Simulation summary

TlBiCl4 in C2/c
functional: r2SCAN+rVV10
conduction-band density-of-states effective mass: 2.6 m_e
effective density of states at the conduction band edge at 300 K: 1e+20 per cm³
energy offset of the second conduction band from the first: 0.03 eV
hole effective mass: 1.8 m_e
m*_DOS,h: 2.3 m_e
hole effective density of states (Nv) at 300 K: 9e+19 per cm³